Computed values

Crystal  Space group  Functional  Result
La4NiTe3  Cmmm, #65  r2SCAN+rVV10  field gradient Vzz (Ni) -8.59 ×10²¹ V/m²; field gradient's asymmetry (Ni) 0.39; quadrupole coupling size (Ni) 33.6 MHz; highest NQR line (Ni) 17.2 MHz
Ba2Zn2Al  C2/m, #12  r²SCAN  field gradient Vzz (Al) -0.36 ×10²¹ V/m²; field gradient's asymmetry (Al) 0.51; quadrupole coupling size (Al) 1.29 MHz; highest NQR line (Al) 0.371 MHz
AgCuIn2Te4  I-4, #82  r2SCAN+rVV10  field gradient Vzz (Te) -25.0 ×10²¹ V/m²; field gradient's asymmetry (Te) 0.65
BaPb2O2Te  P21/m, #11  r2SCAN+rVV10  field gradient Vzz (Ba) 5.67 ×10²¹ V/m²; field gradient's asymmetry (Ba) 0.02; quadrupole coupling size (Ba) 32.4 MHz; highest NQR line (Ba) 16.2 MHz; field gradient Vzz (O) 6.05 ×10²¹ V/m²; field gradient's asymmetry (O) 0.73
TlSr2RuO6  C2/m  r²SCAN  field gradient Vzz (Ru) -0.55 ×10²¹ V/m²; field gradient's asymmetry (Ru) 0.71; quadrupole coupling size (Ru) 6.07 MHz; highest NQR line (Ru) 1.68 MHz
LaCoIn  C2/m  r²SCAN  field gradient Vzz (La) -7.26 ×10²¹ V/m²; field gradient's asymmetry (La) 0.76; quadrupole coupling size (La) 36.1 MHz; highest NQR line (La) 7.27 MHz; field gradient Vzz (Co) 5.73 ×10²¹ V/m²; field gradient's asymmetry (Co) 0.78
BaPb2AtF5  P4/nmm, #129  r²SCAN  field gradient Vzz (Ba) 0.73 ×10²¹ V/m²; field gradient's asymmetry (Ba) 0.00; quadrupole coupling size (Ba) 4.15 MHz; highest NQR line (Ba) 2.07 MHz; field gradient Vzz (At) 4.40 ×10²¹ V/m²; field gradient's asymmetry (At) 0.00
LaMgPd4Al2  R-3m, #166  r²SCAN  field gradient Vzz (La) -14.5 ×10²¹ V/m²; field gradient's asymmetry (La) 0.00; quadrupole coupling size (La) 72.1 MHz; highest NQR line (La) 15.5 MHz; field gradient Vzz (Mg) 0.26 ×10²¹ V/m²; field gradient's asymmetry (Mg) 0.00